First-principles data

At the r²SCAN+U level, Zn2Pt3O8 [C2/m] shows a volume of the unit cell of 300.6 Å³ and a number of formula units Z of 2.